Simulation summary

crystal	symmetry	theory	result
CoScTe	F$\bar{4}$3m	r2SCAN meta-GGA	Bader partial charge averaged over Co sites -0.70 e; Bader partial charge averaged over Sc sites 1.46 e; Bader partial charge averaged over Te sites -0.76 e
RbCaNpCl6	P-31c	r2SCAN+U	Bader partial charge averaged over Rb sites 0.90 e; Bader partial charge averaged over Ca sites 1.60 e; Bader partial charge averaged over Np sites 2.12 e; Bader partial charge averaged over Cl sites -0.77 e
LaAgZn$_2$	F$\bar{4}$3m	r2SCAN meta-GGA	Bader partial charge averaged over La sites 1.34 e; Bader partial charge averaged over Ag sites -0.70 e; Bader partial charge averaged over Zn sites -0.32 e
TiVZn	P21/m	r2SCAN meta-GGA	Bader partial charge averaged over Ti sites 0.95 e; Bader partial charge averaged over V sites -0.17 e; Bader partial charge averaged over Zn sites -0.77 e
PtAg$_6$	R$\bar{3}$m	r2SCAN meta-GGA	Bader partial charge averaged over Pt sites -0.50 e; Bader partial charge averaged over Ag sites 0.08 e
Sr$_2$Pt	C2/m	r2SCAN+rVV10	Bader partial charge averaged over Sr sites 0.98 e; Bader partial charge averaged over Pt sites -1.95 e
Ag$_3$Au$_2$Zn$_9$	C2/m	r2SCAN meta-GGA	Bader partial charge averaged over Ag sites -0.14 e; Bader partial charge averaged over Au sites -0.75 e; Bader partial charge averaged over Zn sites 0.21 e
C$_8$H$_6$N$_6$O$_5$	P$\bar{1}$	r2SCAN+rVV10	Bader partial charge averaged over C sites 0.41 e; Bader partial charge averaged over H sites 0.14 e; Bader partial charge averaged over O sites -0.61 e; Bader partial charge averaged over N sites -0.18 e
Ba2Ir4Sn3Sb	P-4m2	r2SCAN meta-GGA	Bader partial charge averaged over Ba sites 1.29 e; Bader partial charge averaged over Ir sites -1.13 e; Bader partial charge averaged over Sn sites 0.54 e; Bader partial charge averaged over Sb sites 0.32 e
MnNbF$_6$	P$\bar{1}$	r2SCAN+U	Bader partial charge averaged over Mn sites 1.70 e; Bader partial charge averaged over Nb sites 2.75 e; Bader partial charge averaged over F sites -0.74 e
CaYAg6	Pm-3	r2SCAN meta-GGA	Bader partial charge averaged over Ca sites 1.36 e; Bader partial charge averaged over Y sites 1.68 e; Bader partial charge averaged over Ag sites -0.51 e
FrLuO$_2$	P6$_3$/mmc	r2SCAN meta-GGA	Bader partial charge averaged over Fr sites 0.79 e; Bader partial charge averaged over Lu sites 2.17 e; Bader partial charge averaged over O sites -1.48 e
ScCu$_9$Sn$_2$	R$\bar{3}$m	r2SCAN meta-GGA	Bader partial charge averaged over Sc sites 1.65 e; Bader partial charge averaged over Cu sites -0.23 e; Bader partial charge averaged over Sn sites 0.20 e
ScCd$_3$	P6$_3$/mmc	r2SCAN meta-GGA	Bader partial charge averaged over Sc sites 1.44 e; Bader partial charge averaged over Cd sites -0.48 e
Cr2AsTe6	P-31m	r2SCAN+rVV10	Bader partial charge averaged over Cr sites 0.95 e; Bader partial charge averaged over As sites 0.08 e; Bader partial charge averaged over Te sites -0.33 e
AgSn2Se4	I-4	r2SCAN+rVV10	Bader partial charge averaged over Ag sites 0.29 e; Bader partial charge averaged over Sn sites 1.10 e; Bader partial charge averaged over Se sites -0.62 e